Computed values

Compound & Space group & Functional & Result & expt. \\
\hline
SrMg2Sb2 & P-3m1 & DFT (r2SCAN) & ρ 4.15 g/cc; energy relative to competing phases -119 meV per atom; cohesive energy of the solid 3.00 eV/atom & density = 4.2 g/cm³ (Al2CaSi2 type, X-ray density) \\
Co8Rh15MoS32 & R-3m & DFT (r2SCAN) & ρ 5.47 g/cc; energy relative to competing phases 19 meV per atom; cohesive energy of the solid 4.53 eV/atom & - \\
Zr4BeN2 & Cmcm & DFT (r2SCAN) & ρ 6.37 g/cc; energy relative to competing phases -14 meV per atom; cohesive energy of the solid 6.40 eV/atom; Fermi-level density of states 0.34 per eV per atom & - \\
CaB4 & P4/mbm & DFT (r2SCAN) & ρ 2.65 g/cc; energy relative to competing phases -19 meV per atom; cohesive energy of the solid 5.84 eV/atom; Fermi-level density of states 0.13 per eV per atom & - \\
ScZr4N & C2/c & DFT (r2SCAN) & ρ 5.76 g/cc; energy relative to competing phases 63 meV per atom; cohesive energy of the solid 5.92 eV/atom; Fermi-level density of states 0.95 per eV per atom & - \\
amorphous Si81Ta19 oxide & - & a learned potential & mass density 3.121 g/cc; atomic density (N) 64.221 atoms/nm³; cation coordination number (average) 4.206 & - \\
CsRbThPbS4 & P2/m & DFT (r2SCAN) & ρ 5.207 g/cc; average distance from each atom to its closest neighbor 2.983 Å; lattice constant a 7.499 Å; b-axis lattice constant 4.279 Å; lattice constant c 8.162 Å; ∠(a, c) of the conventional cell 106.9 ° & - \\
KCuCO3 & C2/m & DFT (r2SCAN) & ρ 3.24 g/cc; energy relative to competing phases 28 meV per atom; cohesive energy of the solid 4.93 eV/atom & - \\